cubic WSe3 [Pm-3m, No. 221], +2.4% biaxial strain in the (001) plane; GFN1-xTB (tight binding); softest optical mode frequency at q = 0 (negative if unstable) -76.15 cm^-1
ZnHgO2 [C2/c], -3% biaxial strain in the (001) plane; PBEsol; softest optical mode frequency at q = 0 (negative if unstable) 42.46 cm^-1
tetragonal ZnMgS2 [I-42d, No. 122], +3% uniaxial strain along [110], other dimensions held; PBEsol; softest optical mode frequency at q = 0 (negative if unstable) 100.3 cm^-1
rhombohedral MoNbZrP3 [R3, No. 146], on the lattice of TaNbMoP3; PBEsol; softest optical mode frequency at q = 0 (negative if unstable) 190.8 cm^-1
rhombohedral In2Sc3Lu2N7 [R3m, No. 160]; MACE-MPA-0 (machine-learned potential); softest optical mode frequency at q = 0 (negative if unstable) 54.82 cm^-1
orthorhombic WZrTaSi6 [Fmm2, No. 42]; PET-MAD-S 1.6 (machine-learned potential); softest optical mode frequency at q = 0 (negative if unstable) 124.2 cm^-1
rhombohedral Al2B3P4As [R3m, No. 160]; SOGGA; softest optical mode frequency at q = 0 (negative if unstable) 65.66 cm^-1
monoclinic Ta2Ge3 [C2/m, No. 12]; MACE-MPA-0 (machine-learned potential); softest optical mode frequency at q = 0 (negative if unstable) 88.03 cm^-1
monoclinic Bi4As2Se3S [Cm, No. 8]; MACE-MPA-0 (machine-learned potential); softest optical mode frequency at q = 0 (negative if unstable) 31.52 cm^-1
monoclinic GaCdAuTe3 [Cm, No. 8]; r2SCAN; softest optical mode frequency at q = 0 (negative if unstable) 20.64 cm^-1
hexagonal ZnNaP [P63/mmc, No. 194]; HSE06; softest optical mode frequency at q = 0 (negative if unstable) 63.12 cm^-1
VCrIr3Mn3 [P-6m2], +1% uniaxial strain along [11-20]; r2SCAN; softest optical mode frequency at q = 0 (negative if unstable) -61.88 cm^-1
monoclinic Al3Ti6C2N [Cm, No. 8], +2.4% biaxial strain in the (010) plane; HSE06; softest optical mode frequency at q = 0 (negative if unstable) 157.6 cm^-1
tetragonal AgNi3Ru2 [P4/mmm, No. 123]; MACE-MPA-0 (machine-learned potential); softest optical mode frequency at q = 0 (negative if unstable) 80.61 cm^-1
orthorhombic PtFe7 [Pmmm, No. 47]; EAM (force field); softest optical mode frequency at q = 0 (negative if unstable) 76.78 cm^-1
hexagonal ZnRbP [P63/mmc, No. 194]; PBEsol; softest optical mode frequency at q = 0 (negative if unstable) 55.14 cm^-1
LiLa2FeO6 [R-3]; MACE-MPA-0 (machine-learned potential) (remark: not the ground state); softest optical mode frequency at q = 0 (negative if unstable) 62.51 cm^-1
tetragonal Sn4CGe3 [P-4m2, No. 115]; rev-vdW-DF2; softest optical mode frequency at q = 0 (negative if unstable) 38.33 cm^-1
tetragonal NiZrGe2 [P4/nmm, No. 129]; PET-OMat-S (machine-learned potential); softest optical mode frequency at q = 0 (negative if unstable) 90.94 cm^-1
GaSF [R3m], at 2 GPa; rVV10; softest optical mode frequency at q = 0 (negative if unstable) 109.5 cm^-1
orthorhombic Mn2STe [Pmn21, No. 31], at 1.5 GPa; PBEsol; softest optical mode frequency at q = 0 (negative if unstable) 37.92 cm^-1
orthorhombic SnIn2Rh6Ti3 [Immm, No. 71]; PBEsol; softest optical mode frequency at q = 0 (negative if unstable) 95.25 cm^-1
tetragonal In2Te5 [I4/m, No. 87], -4.5% biaxial strain in the (001) plane, other dimensions held; PET-OMAD-S (machine-learned potential); softest optical mode frequency at q = 0 (negative if unstable) 34.29 cm^-1
PbBiVO5 [P-1]; r2SCAN; softest optical mode frequency at q = 0 (negative if unstable) 41.86 cm^-1; average electronic part of the relative permittivity 4.869; polarization-averaged long-wavelength refractive index 2.207
rhombohedral GaHf2C [R-3m, No. 166]; PET-MAD-S 1.6 (machine-learned potential); softest optical mode frequency at q = 0 (negative if unstable) 105.8 cm^-1
tetragonal Li4Au [I4/mmm, No. 139]; PET-MAD-S 1.6 (machine-learned potential); softest optical mode frequency at q = 0 (negative if unstable) 126.6 cm^-1
monoclinic SnZrSe2Te2 [C2/m, No. 12]; PET-MAD-S 1.6 (machine-learned potential); softest optical mode frequency at q = 0 (negative if unstable) 38.34 cm^-1
I8BrCl3 [P1]; HSE06+D3(BJ); softest optical mode frequency at q = 0 (negative if unstable) 13.96 cm^-1
tetragonal SNF [P-421c, No. 114]; r2SCAN+D3(BJ); softest optical mode frequency at q = 0 (negative if unstable) 52.08 cm^-1
orthorhombic MgCd4Se4Te [Imm2, No. 44]; HSE06; softest optical mode frequency at q = 0 (negative if unstable) 33.74 cm^-1
cubic Rb4ClBr3 [Pm-3m, No. 221]; r2SCAN; softest optical mode frequency at q = 0 (negative if unstable) 32.24 cm^-1; average electronic part of the relative permittivity 2.363; polarization-averaged long-wavelength refractive index 1.537; linear birefringence (e-ray index minus o-ray index) 0.000
rhombohedral Sn2Pb2MgS5 [R3m, No. 160]; PET-OMAD-S (machine-learned potential); softest optical mode frequency at q = 0 (negative if unstable) 36.23 cm^-1